With r2SCAN meta-GGA, we obtain for ZnGa3 (space group Pm-3m) a cell volume (4 atoms) of 67.52 Å³.
With r2SCAN meta-GGA, we obtain for K3Pb5ThF17 (space group P1) a unit cell volume (26 atoms) of 426.9 Å³.
With HSE06 hybrid DFT, we obtain for Tl2SrO2 (space group P-3m1) a cell volume V of 108.8 Å³, a number of atoms in the cell of 5 and a volume per atom of 21.75 Å³.
Calculations on pyrochlore Mn2In2O7 with r2SCAN meta-GGA yield a volume of the conventional unit cell of 917.8 Å³, a number of formula units Z of 8 and a volume per atom of 10.43 Å³.
Calculations on ZnBeGe2N4 (space group Pc) with r2SCAN+rVV10 yield a unit cell volume (Z = 2) of 162.9 Å³.
Calculations on Na2AgSbO4 (space group P-6m2) with revPBE yield a cell volume V of 130.8 Å³ and a number of formula units Z of 1.
Calculations on CrVF5 (space group C2/c) with r2SCAN+U+rVV10 yield a conventional cell volume (Z = 4) of 356.2 Å³.
With HSE06 hybrid DFT, we obtain for Ir2Zn3 (space group P-3m1) a volume of the unit cell of 78.92 Å³ and a number of atoms in the cell of 5.
With PET-OMat-S (machine-learned potential), we obtain for Sc4RhCu2Al (space group R-3m) a cell volume (hexagonal axes, Z = 3) of 427.2 Å³.
With r2SCAN meta-GGA, we obtain for Ag4Au (space group C2/m) a conventional cell volume of 173.2 Å³ and a number of formula units Z of 2.
Calculations on TiTaN3 (space group Cmcm) with r2SCAN meta-GGA yield a unit cell volume of 197.8 Å³, a number of formula units Z of 4 and a volume per atom of 9.890 Å³.
With HSEsol, we obtain for LaIrPt (space group Imma) a unit cell volume (Z = 4) of 224.8 Å³.
Calculations on In3Al3As2Sb4 (space group P3m1) with DFT (PBEsol) yield a unit cell volume of 357.4 Å³, a number of atoms in the cell of 12 and a volume per atom of 29.78 Å³.
With r2SCAN meta-GGA, we obtain for LuCoSi (space group Pnma) a unit-cell volume of 188.4 Å³, a number of atoms in the cell of 12 and a volume per atom of 15.70 Å³.
With SevenNet-l3i5 (machine-learned potential), we obtain for IrPtGe (space group P-62m) a cell volume (9 atoms) of 138.9 Å³.
With optB88-vdW, we obtain for CaCl2 (space group Fm-3m) a cell volume of 300.3 Å³, a number of atoms in the cell of 12 and a volume per atom of 25.03 Å³.
Calculations on Nb4CN (space group P21/m) with r2SCAN meta-GGA yield a unit cell volume of 166.8 Å³ and a number of formula units Z of 2.
With DFT (PBEsol), we obtain for ZnCdTe2 (space group P-4m2) a unit-cell volume (4 atoms) of 124.1 Å³.
With DFT (PBE), we obtain for Zn2TeS (space group P-4m2) a unit cell volume of 98.10 Å³ and a number of formula units Z of 1.
With r2SCAN meta-GGA, we obtain for Cs3SrEu4Mo8O32 (space group F222) a unit-cell volume (Z = 4) of 3037 Å³.
With r2SCAN+rVV10, we obtain for Ti2AuZnSb3 (space group C2) a unit cell volume of 2250 Å³, a number of formula units Z of 16 and a volume per atom of 20.09 Å³.
With OFR2, we obtain for NbTi3 (space group I4/mmm) a unit cell volume of 137.6 Å³, a number of formula units Z of 2 and a volume per atom of 17.20 Å³.
Calculations on NaPbCu2Cl6 (space group P1) with r2SCAN+U+rVV10 yield a volume of the unit cell (10 atoms) of 223.6 Å³.
With BLYP, we obtain for B5PBi2Sb2 (space group Imm2) a unit cell volume of 384.0 Å³ and a number of atoms in the cell of 20.